hexagonal Ca$_{3}$Ni$_{8}$In$_{4}$ intermetallic in P6$_{3}$mc, no. 186
functional: r2SCAN
electric field gradient (EFG) V$_{zz}$ at calcium nuclei: -1.44 ×10²¹ V/m²
Ca-site field-gradient asymmetry parameter: 0.77
modulus of the calcium nuclear quadrupole coupling e²Qq/h: 1.42 MHz
position of the highest-frequency peak in the calcium NQR spectrum: 0.285 MHz

Cr3Pd12In in P4/mmm
functional: r2SCAN
electric field gradient (EFG) V$_{zz}$ at indium nuclei: 0.41 ×10²¹ V/m²
In-site field-gradient asymmetry parameter: 0.00
modulus of the indium nuclear quadrupole coupling e²Qq/h: 7.57 MHz
position of the highest-frequency peak in the indium NQR spectrum: 1.26 MHz

tetragonal cesium gold selenide (Cs$_{4}$AuSe) in I4$_{1}$/amd, no. 141
functional: r2SCAN
electric field gradient (EFG) V$_{zz}$ at cesium nuclei: -5.74 ×10²¹ V/m²
Cs-site field-gradient asymmetry parameter: 0.90
modulus of the cesium nuclear quadrupole coupling e²Qq/h: 0.476 MHz
position of the highest-frequency peak in the cesium NQR spectrum: 0.093 MHz
electric field gradient (EFG) V$_{zz}$ at selenium nuclei: 1.02 ×10²¹ V/m²
Se-site field-gradient asymmetry parameter: 0.00

LaPtGa2Si in I4mm
functional: r2SCAN
electric field gradient (EFG) V$_{zz}$ at lanthanum nuclei: 6.25 ×10²¹ V/m²
La-site field-gradient asymmetry parameter: 0.00
modulus of the lanthanum nuclear quadrupole coupling e²Qq/h: 31.1 MHz
position of the highest-frequency peak in the lanthanum NQR spectrum: 6.67 MHz
electric field gradient (EFG) V$_{zz}$ at gallium nuclei: 10.2 ×10²¹ V/m²
Ga-site field-gradient asymmetry parameter: 0.04

Zr3AuS in Cmcm
functional: r2SCAN
electric field gradient (EFG) V$_{zz}$ at sulfur nuclei: 1.19 ×10²¹ V/m²
S-site field-gradient asymmetry parameter: 0.32
modulus of the sulfur nuclear quadrupole coupling e²Qq/h: 1.99 MHz
position of the highest-frequency peak in the sulfur NQR spectrum: 1.01 MHz

trigonal Ac$_{2}$O$_{2}$Se in P$\bar{3}$m1, no. 164
functional: r2SCAN
electric field gradient (EFG) V$_{zz}$ at actinium nuclei: -3.95 ×10²¹ V/m²
Ac-site field-gradient asymmetry parameter: 0.00
electric field gradient (EFG) V$_{zz}$ at oxygen nuclei: -1.28 ×10²¹ V/m²
O-site field-gradient asymmetry parameter: 0.00
modulus of the oxygen nuclear quadrupole coupling e²Qq/h: 0.795 MHz
position of the highest-frequency peak in the oxygen NQR spectrum: 0.239 MHz

Y-124 (Y-124)
functional: r2SCAN
electric field gradient (EFG) V$_{zz}$ at barium nuclei: 10.4 ×10²¹ V/m²
Ba-site field-gradient asymmetry parameter: 0.64
modulus of the barium nuclear quadrupole coupling e²Qq/h: 59.3 MHz
position of the highest-frequency peak in the barium NQR spectrum: 31.6 MHz
electric field gradient (EFG) V$_{zz}$ at yttrium nuclei: -1.84 ×10²¹ V/m²
Y-site field-gradient asymmetry parameter: 0.33

trigonal V$_{4}$Ge$_{2}$CN in P$\bar{3}$m1, no. 164
functional: r2SCAN
electric field gradient (EFG) V$_{zz}$ at germanium nuclei: -18.5 ×10²¹ V/m²
Ge-site field-gradient asymmetry parameter: 0.00
modulus of the germanium nuclear quadrupole coupling e²Qq/h: 87.7 MHz
position of the highest-frequency peak in the germanium NQR spectrum: 14.6 MHz
electric field gradient (EFG) V$_{zz}$ at carbon nuclei: 0.13 ×10²¹ V/m²
C-site field-gradient asymmetry parameter: 0.00